r²SCAN+rVV10 with HSE06 band edges gives the sodium fluoride (100)/lutetium niobate (110) heterojunction, coincidence cell 3 a valence band offset (NaF relative to LuNbO$_4$) of -2.33 eV and a conduction band offset (NaF relative to LuNbO$_4$) of 1.30 eV. r2SCAN meta-GGA predicts that Ir$_3$Fe$_{13}$ (Pm-3m, #221) has a bulk modulus B of 211 GPa. r²SCAN+U gives BaCoNb2O8 (P-1) a calculated smallest valence-to-conduction band separation at the same k-point of 1.84 eV. BEEF-vdW gives a Se$_{Sb}$ center (site 3 of 4) in Ga$_8$As$_3$Sb$_5$ (Amm2, #38) (sublattice concentration 1/10) a calculated energy of the lowest unoccupied state relative to the highest occupied state of 0.000 eV. HSE06 hybrid DFT gives Bi$_3$Sr$_6$I$_2$Br (C2/m, #12) a calculated band gap E$_g$ of 1.44 eV. r2SCAN meta-GGA gives Cd$_2$AsO$_4$F (C2/c, #15) a bulk modulus B of 94 GPa. r2SCAN meta-GGA predicts that MgBiF$_5$ (P2$_1$/c, #14) has an occupation n_6s per Bi atom of 1.8, an occupied Bi 6s band center relative to the valence band maximum of -6.65 eV, an occupation n_6p per Bi atom of 1.0, an occupied Bi 6p band center relative to the valence band maximum of -3.31 eV, an occupation n_2p per F atom of 5.7 and an occupied F 2p band center relative to the valence band maximum of -2.13 eV. r2SCAN meta-GGA gives Sn$_4$AgNi$_2$ (R-3m, #166) (remark: metallic, and in good metals electrons carry most of the heat) a bulk-to-shear modulus ratio of 2.14, a longitudinal sound velocity of 4.19 km s⁻¹, a v$_t$ of 2.25 km s⁻¹, a Debye sound velocity v$_D$ of 2.51 km s⁻¹, a Debye temperature T$_D$ of 276 K and an amorphous limit of the lattice thermal conductivity of 0.66 W/m·K. r²SCAN+rVV10 predicts that Au$_3$Sb$_2$Te$_2$ (P-1, #2) has a volume per atom of 26.7 Å³ per atom. r2SCAN meta-GGA gives Ti$_6$Sb$_2$P (P-62m, #189) a volume-specific absorption cross-section σ$_{abs}$/V of a small sphere in H₂O (400–700 nm) of 17 μm²/μm³ and a volume-specific absorption cross-section σ$_{abs}$/V of a small sphere in H₂O (700–1350 nm) of 3.7 μm²/μm³. G0W0@r²SCAN gives WAl$_2$O$_6$ (Pbcn, #60) (start: r²SCAN) a lowest direct E$_g$^QP (G0W0 from r2SCAN) of 4.55 eV and a G₀W₀/r²SCAN gap difference E$_g$(direct) − E$_g$(fundamental) of 0.02 eV. rev-vdW-DF2 gives Ga$_2$B$_4$N$_5$P (P3m1, #156) (using the Al$_2$B$_4$N$_5$P cell parameters) a mean nearest-neighbor separation of 1.752 angstrom and a d$_{avg}$ (Ga site to first-shell neighbours) of 2.470 angstrom. HSE06 hybrid DFT predicts that C$_4$H$_2$CuN$_2$O$_2$ (C2/c, #15) has a calculated monolayer bandgap E$_g$ of 3.91 eV. r²SCAN+U shifted to the HSE06 gap predicts that Fe$_4$HoBaO$_7$ (P1, #1) has a refractive index (589 nm, 32° from c) of 2.14, a RI at 589 nm (vibration direction 52° from b) of 2.15 and an a-axis refractive index at 589 nm of 2.53. r2SCAN meta-GGA predicts that Na2CdGe2S6 (Cc) has a ⟨V$_{Bader}$⟩(Na) of 10.7 Å3, a ⟨V$_{Bader}$⟩(Cd) of 19.8 Å3, a ⟨V$_{Bader}$⟩(Ge) of 12.6 Å3 and a ⟨V$_{Bader}$⟩(S) of 33.6 Å3. r2SCAN meta-GGA gives AuRhV (Cmcm, #63) a V–V nearest-neighbor distance of 2.42 angstrom, a nearest-neighbour V–Rh distance of 2.56 angstrom and a nearest-neighbour V–Au distance of 2.64 angstrom. r2SCAN meta-GGA predicts that AuV$_3$C$_2$ (P6$_3$/mmc, #194) has a N(E$_F$) with SOC of 0.80 per eV per atom. r2SCAN meta-GGA predicts that PtRb$_4$Si$_2$O$_7$ (P-1, #2) has a splitting of the top two valence bands of 0.13 eV. r2SCAN meta-GGA predicts that Ca$_5$SrS$_6$ (C2/m, #12) has a F$_{vib}$ including zero-point energy at 50 K of 36 meV/atom, a F$_{vib}$ including zero-point energy at 100 K of 33 meV/atom, a F$_{vib}$ including zero-point energy at 200 K of 19 meV/atom, a F$_{vib}$ including zero-point energy at 298 K of -7 meV/atom, a F$_{vib}$ including zero-point energy at 600 K of -126 meV/atom and a F$_{vib}$ including zero-point energy at 1000 K of -344 meV/atom. r2SCAN meta-GGA predicts that the (100) surface of Ru$_2$Ca$_2$SrO$_7$ (Cmc2$_1$, #36) (remark: on (100), with the saddle 1.00 eV below the gas) has a r2SCAN activation energy for H$_2$O dissociation from the gas phase of 0.00 eV. DFT (PBEsol) gives AlRuKH$_6$ (P312, #149) a G$_{VRH}$ of 21.40 GPa, an E$_{Hill}$ of 55.80 GPa, a second-order elastic constant C$_{11}$ of 122.0 GPa, a second-order elastic constant C$_{12}$ of 46.74 GPa and a second-order elastic constant C$_{13}$ of 15.84 GPa. r2SCAN meta-GGA predicts that AuPtNi$_2$ (Pmmm, #47) has a N_3d(E$_F$) of Ni in states/(eV·Ni atom) of 1.20, a N_5d(E$_F$) of Pt in states/(eV·Pt atom) of 0.62 and a N_5d(E$_F$) of Au in states/(eV·Au atom) of 0.21. PBEsol+DMFT gives Cu3Co (Immm) a largest screened d-shell local moment in the paramagnetic phase of 1.253 μ_B, a maximum equal-time d-shell moment of 1.684 μ_B and a quasiparticle mass enhancement of 4.003. r2SCAN meta-GGA gives Al$_2$NiO$_4$ (I-42d, #122) a G-modulus of 118 GPa and an elastic modulus (E) of 302 GPa. MACE-MPA-0+D3(BJ) (machine-learned potential) predicts that a neutral v$_{In}$ center (4-fold site) in a sheet of In$_2$Zn$_2$S$_5$ (36-atom simulation cell, with respect to the elemental phases) has a formation energy E$_f$ of 1.54 eV. r2SCAN meta-GGA gives Mg2CuN (Cmcm) a volume per atom of 13.5 Å³ per atom. r2SCAN meta-GGA predicts that AlPt$_4$Ni$_3$ (I4/mmm, #139) has a magnetic polarization J of 0.36 T and a spin polarization at E$_F$ of -58 %. r²SCAN+rVV10 with HSE06 band edges predicts that a film of fcc cobalt (110) on aluminum antimonide (110) (remark: this method failed a lab check: a barrier's change between two metals on one substrate) has an n-SBH of 1.06 eV and a p-SBH of 0.498 eV. DFT (PBEsol) predicts that BiIn$_4$Ag (Pm, #6) has a bulk modulus B of 49 GPa. r2SCAN meta-GGA predicts that fischesserite (AuAg$_3$Se$_2$) has a F$_{vib}$ including zero-point energy at 50 K of 15 meV/atom, a F$_{vib}$ including zero-point energy at 100 K of 5 meV/atom, a F$_{vib}$ including zero-point energy at 200 K of -29 meV/atom, a F$_{vib}$ including zero-point energy at 298 K of -76 meV/atom, a F$_{vib}$ including zero-point energy at 600 K of -262 meV/atom and a F$_{vib}$ including zero-point energy at 1000 K of -569 meV/atom. r²SCAN+U gives V$_2$Mn$_2$MgO$_8$ (Amm2, #38) an rms displacement of Mg along the a axis at 298 K of 0.084 angstrom, a root-mean-square displacement of magnesium atoms along b at 298 K of 0.143 angstrom, a root mean square atomic displacement (Mg, ∥ c, 298 K) of 0.083 angstrom, an rms displacement of Mn along the a axis at 298 K of 0.082 angstrom, a root-mean-square displacement of manganese atoms along b at 298 K of 0.093 angstrom and a root mean square atomic displacement (Mn, ∥ c, 298 K) of 0.085 angstrom. anisotropic Eliashberg theory in r²SCAN gives CoW$_2$B$_2$ (Immm, #71) a r2SCAN superconducting critical temperature from the anisotropic Eliashberg equations of 0.2 K.